Computed values

Calculations on Ni2Ir2S5 in P6_3/mmc with r2SCAN+rVV10 yield a volume of the conventional unit cell (Z = 2) of 281.2 Å³. With PET-MAD-S 1.6 (machine-learned potential), we obtain for MgHfIr2 in P4/mmm a volume of the unit cell of 64.70 Å³ and a number of atoms in the cell of 4. Calculations on Ti6SiC2 in P-6 with MS-B86bl yield a cell volume of 116.8 Å³ and a number of formula units Z of 1. Calculations on CuO in P42/mmc with DFT-PBE yield a cell volume V (Z = 2) of 44.76 Å³. With DFT-r2SCAN, we obtain for Mg4Ag3PtSb4 in P-43m a volume of the unit cell (12 atoms) of 267.8 Å³. Calculations on MnP-type nickel monogermanide with DFT-PBEsol yield a cell volume V of 104.8 Å³, a number of formula units Z of 4 and a volume per atom of 13.10 Å³. Calculations on CsNaI2O6 in Pm with DFT-r2SCAN yield a cell volume V of 193.8 Å³ and a number of atoms in the cell of 10. With DFT-PBEsol, we obtain for ZnMn3O7 in R-3 a cell volume V (hexagonal axes) of 698.3 Å³ and a number of atoms in the cell of 66. With DFT-r2SCAN, we obtain for CaMgPd2 in P4/mmm a volume of the unit cell (4 atoms) of 73.88 Å³. With optB88-vdW, we obtain for TiAlC2 in P-6m2 a volume of the unit cell of 47.38 Å³ and a number of formula units Z of 1. Calculations on Cr4GaB4 in P-4m2 with DFT-r2SCAN yield a volume of the unit cell (Z = 2) of 160.6 Å³. Calculations on L12 NaPb3 with PET-OMAD-S (machine-learned potential) yield a cell volume V of 114.3 Å³ and a number of atoms in the cell of 4.